With r²SCAN+rVV10 with HSE06 band edges, we obtain for Na₂PtO₂(011)/PtS₂(0001) a valence band offset of Na₂PtO₂ with respect to PtS₂ of 0.02 eV and a conduction band offset of Na₂PtO₂ with respect to PtS₂ of 2.00 eV.

With r²SCAN+rVV10 with HSE06 band edges, we obtain for NaCl(100)/NaErS₂(101̄4), fit 3 (remark: 4f levels left out) a valence band offset of NaCl with respect to NaErS₂ of -2.29 eV and a conduction band offset of NaCl with respect to NaErS₂ of 1.26 eV.

Calculations on BeS(110)/Si(111) with r²SCAN+rVV10 with HSE06 band edges yield a valence band offset of BeS with respect to Si of -2.15 eV and a conduction band offset of BeS with respect to Si of 0.81 eV.

With r²SCAN+rVV10 with HSE06 band edges, we obtain for MgO(100)/AlSb(110) a valence band offset of MgO with respect to AlSb of -3.38 eV and a conduction band offset of MgO with respect to AlSb of 1.76 eV.

With r²SCAN+rVV10 with HSE06 band edges, we obtain for I-42d AgInS2(103) on I-42d AgGaS2(103) (remark: not checked against measurements) a valence band offset of AgInS₂ with respect to AgGaS₂ of 0.05 eV and a conduction band offset of AgInS₂ with respect to AgGaS₂ of -0.77 eV.

Calculations on AlNbO₄(201̄)/TiO₂(100) (P4₂/mnm) with r²SCAN+rVV10 with HSE06 band edges yield a valence band offset of AlNbO₄ with respect to TiO₂ of 0.893 eV and a conduction band offset of AlNbO₄ with respect to TiO₂ of 2.63 eV.

Calculations on t-ZrO₂(001)/NaMgAs(001) with r²SCAN+rVV10 with HSE06 band edges yield a valence band offset of ZrO₂ with respect to NaMgAs of -5.17 eV and a conduction band offset of ZrO₂ with respect to NaMgAs of -1.23 eV.

With r²SCAN+rVV10 with HSE06 band edges, we obtain for RuP₂(010)/SiO₂(001) (P4₁2₁2), fit 2 a valence band offset of RuP₂ with respect to SiO₂ of 3.53 eV and a conduction band offset of RuP₂ with respect to SiO₂ of -2.98 eV.

With r²SCAN+rVV10 with HSE06 band edges, we obtain for cubic CdS(110)/BaHCl(101) a valence band offset of CdS with respect to BaHCl of 0.72 eV and a conduction band offset of CdS with respect to BaHCl of -1.60 eV.

Calculations on F-43m CuBr(110) on F-43m InP(110) with r²SCAN+rVV10 with HSE06 band edges yield a valence band offset of CuBr with respect to InP of -0.0475 eV and a conduction band offset of CuBr with respect to InP of 0.758 eV.

With r²SCAN+rVV10 with HSE06 band edges, we obtain for ScAl₃N₄(010) [wurtzite (11-20)]/GeS(001) a valence band offset of ScAl₃N₄ with respect to GeS of -1.62 eV and a conduction band offset of ScAl₃N₄ with respect to GeS of 1.74 eV.

Calculations on BaSe(100)/NaScO₂(101̄4) with r²SCAN+rVV10 with HSE06 band edges yield a valence band offset of BaSe with respect to NaScO₂ of 1.75 eV and a conduction band offset of BaSe with respect to NaScO₂ of -1.37 eV.